First-principles data

Within r2SCAN with spin–orbit coupling, holes in Cd5TeS4 [R3m] (remark: The undoped crystal's own electrons and holes change the coefficient by 10 μV/K or more up to 10¹⁹ per cm³ at 300 K, up to 10¹⁹ at 600 K and up to 10²⁰ at 900 K, and the second set's often at heavier doping and lower temperature too. Those values, of which some even have their sign reversed, hang on the gap, and on giving electrons and holes the same relaxation time. r2SCAN can close a real gap. HSE06 gives these bands a gap of 0.31 eV) is found to have a maximum S²σ/τ at room temperature of 2.1 ×10¹⁰ W/(m K² s), a maximum S²σ/τ at 600 K of 3.2 ×10¹⁰ W/(m K² s) and a maximum S²σ/τ at 900 K of 6.1 ×10¹⁰ W/(m K² s).
Positive charge carriers (holes) in B8O [Cm, monoclinic] was studied in HSE06 with spin–orbit coupling, where its maximum PF/τ at room temperature with a Seebeck coefficient of at least 100 μV/K in magnitude equals 3.4 ×10¹⁰ W/(m K² s).